Simulation summary

Calculations on Zr2Co2In (Cmmm) with r²SCAN yield a mean atoms-in-molecules (AIM) charge on Zr of 1.40 e, a mean atoms-in-molecules (AIM) charge on Co of -1.06 e and a mean atoms-in-molecules (AIM) charge on In of -0.69 e.
With r²SCAN+U+rVV10, we obtain for Cu3(TeO3)2Br2 (C2/m) a net magnetization of 0.00 μ_B/atom.
With r²SCAN, we obtain for Zr3NiSi3 (C2/m) an elastic stiffness constant C44 of 126 GPa, an elastic stiffness constant C55 of 93.9 GPa, an elastic stiffness constant C66 of 99.2 GPa, an elastic stiffness constant C15 of -5.4 GPa, an elastic stiffness constant C25 of 6.8 GPa and an elastic stiffness constant C35 of 4.8 GPa.
Calculations on Mg8Zn8Sn7Ge9AsN31 (P1) with HSEsol yield a calculated E_g of 2.14 eV.
Calculations on Sr8AuZn2 (P-1) with r²SCAN yield a Fermi-level DOS including spin-orbit effects of 0.86 per eV per atom.
With SevenNet-0 (machine-learned potential), we obtain for AuAgCl6 (P312) a C11 of 17.25 GPa, a C12 of 16.77 GPa, a C13 of 13.27 GPa, a C33 of 35.32 GPa and a C44 of 5.07 GPa.
Calculations on La2Ni2Ga (Cmmm) with r²SCAN yield a C_abs/V of a small sphere in water (400–700 nm) of 16 μm²/μm³ and a C_abs/V of a small sphere in water (700–1350 nm) of 5.0 μm²/μm³.
Calculations on double perovskite Ba2ScNbO6 with r²SCAN yield a ρ of 6.04 g/cc, a decomposition energy ΔE_d (compound minus competing phases) of -88 meV per atom and a cohesive energy of 6.56 eV per atom.
Calculations on AgZn2AlTe4 (I-42m) with r²SCAN+rVV10 (remark: without LO-TO splitting) yield a top zone-centre optical mode of 317 cm⁻¹.
Calculations on Lu2CTe (P6_3/mmc) with r²SCAN yield a Drude plasma frequency of 2.08 eV, an rms electron group velocity at E_F of 5.35 ×10⁵ m/s, a figure of merit ρ_0λ of 63.6 ×10⁻¹⁶ Ω m², a smallest intraband plasma frequency of 1.40 eV, a plasma frequency along the direction where it is highest of 2.35 eV and a product of resistivity and electron mean free path along the most favourable axis of 51.6 ×10⁻¹⁶ Ω m².
Calculations on MnReAl10 (Imm2) with PBEsol+DMFT yield a largest long-lived d-shell local moment in the paramagnetic state of 0.359 μB, a largest instantaneous d-shell magnetic moment of 2.002 μB and a mass enhancement factor of 1.186.
With r²SCAN, we obtain for CoV2S4 (C2/m) (remark: without LO-TO splitting) a top zone-centre optical mode of 391 cm⁻¹.
Calculations on W3Mo5 (Imm2) with HISS yield a calculated E_g of 0.00 eV.
With r²SCAN, we obtain for Na2InPuF8 (Pmmm) a m*_h,a of 14 m₀.
Calculations on SrPbLa2Ni2Ru2O12 (P-1) with r²SCAN yield an atomic volume of 12.2 Å3/atom.
Calculations on BaB2S3O13 (Pnma) (at 300 K) with r²SCAN yield an a-axis lattice thermal conductivity of a single 100 nm grain of 1.1 W m-1 K-1.
With r²SCAN, we obtain for Nd3Cu4Sn4 (Immm) an electric field gradient (EFG) V_zz at copper nuclei of -1.72 ×10²¹ V/m², an asymmetry parameter of the electric field gradient at Cu of 0.67, a magnitude of the Cu quadrupole coupling constant of 9.17 MHz and a highest zero-field quadrupole resonance frequency of the Cu nuclei of 4.92 MHz.
With HSE06, we obtain for C10H8AgClN2 (C2/c) a calculated direct band gap of 2.70 eV and a calculated band gap with SOC of 2.67 eV.
With r²SCAN, we obtain for the (20-21) C14 MgIr2 surface a γ_surf of 2.07 J/m².
With r²SCAN, we obtain for Ta6O (C2/m) a real part of the dielectric function at 633 nm of 1.5 and a dielectric loss factor ε″ at 633 nm wavelength of 24.
Calculations on CsSnSbBr6 (P312) with PBEsol (remark: without LO-TO splitting) yield a top zone-centre optical mode of 172 cm⁻¹.
Calculations on TmCuGe (P63/mmc) with r²SCAN yield an Im ε_inter at ħω = 0.5 eV of 8.3, an Im ε_inter at ħω = 0.75 eV of 7.4, an Im ε_inter at ħω = 1 eV of 47, an Im ε_inter at ħω = 1.25 eV of 40, an Im ε_inter at ħω = 1.5 eV of 24 and an Im ε_inter at ħω = 2 eV of 24.
With r²SCAN, we obtain for Cu2GaSe2S (Cc) an occupied Se 4p band center relative to the Fermi level of -3.35 eV, an electron occupation of the 3p subshell per sulfur atom of 4.7 and an occupied S 3p band center relative to the Fermi level of -4.14 eV.
With r²SCAN+rVV10, we obtain for La2GeI2 (P-3m1) a Ge 4p-band center vs. VBM (occupied states) of -0.52 eV, an electron occupation of the 5p subshell per iodine atom of 5.3 and an I 5p-band center vs. VBM (occupied states) of -3.05 eV.
With r²SCAN, we obtain for Ti4RhPd3 (P4/mmm) a hyperbolic bandwidth of 0.00 eV and a mean interband ε″ (800–2500 nm) of 43.
With HSE06, we obtain for PtPdAgIn (Pmmm) (remark: doubtful) a ⟨v_F⟩ of 7.808 10⁵ m/s.
With r²SCAN+rVV10, we obtain for Sr3In2P4 (C2/c) a K_0 of 51 GPa.
Calculations on ScVB3 (Cmcm) with r²SCAN yield a ρ of 4.11 g/cc, a decomposition energy ΔE_d (compound minus competing phases) of 366 meV per atom, a cohesive energy of 6.00 eV per atom and a density of states at the Fermi level of 0.29 per eV per atom.
With HSE06, we obtain for CsKMn2Cl6 (C2/c) a largest magnitude of the magnetisation integrated over one Mn-centred atomic sphere of 4.31 μB.
Calculations on Zr2MoAl3 (R-3m) with r²SCAN yield a lightness (L*) of 77, a CIELAB a* of 4, a yellowness (b*) of 0.00 and a chroma C* of 4.
With HSE06 with spin–orbit coupling, we obtain for positive charge carriers (holes) in glaserite-type K3YV2O8 a Seebeck coefficient α for a doping density of 1e+18/cm³ at 900 K of 852 uV/K, a Seebeck coefficient α for a doping density of 1e+19/cm³ at 900 K of 654 uV/K, a Seebeck coefficient α for a doping density of 1e+20/cm³ at 900 K of 455 uV/K and a Seebeck coefficient α for a doping density of 1e+21/cm³ at 900 K of 257 uV/K.
Calculations on Sr3Mg2Al7 (R-3m) with r²SCAN yield a reflectance trough wavelength of 620 nm and a R_min at the reflectivity dip of 62 %.